DFT results

Formula; Symmetry; Case; Theory; Remark; Effective mass of electrons [m₀]
Ca5VN5; Pbcm; -; r2SCAN; -; 0.72
Pb4ZnSeTe4; Cm; -; r2SCAN; -; 0.29
Zr2MnTl2Se6; C2/m, No. 12; -; r2SCAN+rVV10; -; 0.94
BaMn3C4O12; R32, No. 155; -; r2SCAN+U; -; 2.00
CdZrO3; R-3; -; r2SCAN; -; 0.54
Cs2AgBiCl6 double perovskite; Fm-3m; -2.25% biaxial strain in the (001) plane, other dimensions held; HSE06; -; 0.37
CsTl2VSe4; I-42m; -; r2SCAN+rVV10; -; 2.10
C11H14N2O; C2/c, No. 15; -; r2SCAN+rVV10; -; 3.20
Cs2ReCl5F; I4mm; -; r2SCAN+rVV10; -; 29.00
Ti7Fe13O30; P1, No. 1; -; r2SCAN+U; -; 8.90
Bi2HoLi3S6; C2/m, No. 12; -; r2SCAN; -; 0.51
SiP2O6F2; P-3, No. 147; -1.5% equibiaxial strain in (0001); HSE06+D3; -; 0.55
CaAgF6; C2/m; -; r2SCAN; -; 2.00
PbRbSbCl6; P312, No. 149; -; PBEsol+D3; doubtful: it relaxed to a cell whose proportions differ from the given one's by over 8%; 0.70
CoK2Si3O8; P1, No. 1; -; r2SCAN+U; -; 0.49
Ca2Ba2OSe2F2; I4/mmm, No. 139; -; r2SCAN; -; 0.69
Rb3TeS2; P-62m, No. 189; -; r2SCAN+rVV10; -; 0.21
BiMn2O6As; Pnma, No. 62; -; r2SCAN+U; -; 0.97
C16H4I4N4; P-1, No. 2; -; r2SCAN+D3(BJ)-ATM; doubtful; 4.32
ordered W0.5Mo0.5TeSe; P3m1, No. 156; -; r2SCAN+rVV10; -; 0.63
MgYLiCl6; P-31c, No. 163; -; r2SCAN; -; 2.80
TaLiO3; P-1, No. 2; -; r2SCAN; -; 4.90
SnZrBr6; C2/m; sheet, 1 layer; LDA; -; 0.55
GaTe; R-3m; -; r2SCAN; -; 0.23
SnCu2CaS4; I-42m, No. 121; -; r2SCAN; -; 0.27
AlCdAgTe3; Cm, No. 8; (001) biaxial strain, ε∥ = +1.6%, ε⊥ = 0; PBEsol; -; 0.07
AlCsC2S5O; P1, No. 1; -; r2SCAN; doubtful; 1.12
Nb2CaO6; Pbam, No. 55; -; r2SCAN; -; 0.83
Al2CaAs2; R-3m, No. 166; -; SCAN; -; 0.34
ZnI2; -; 2D slab; PBEsol; -; 0.36
SnBaI4; C2/m, No. 12; -; r2SCAN+rVV10; -; 0.48
Cs2ThAu2Se4; C2/m; -; r2SCAN; -; 0.30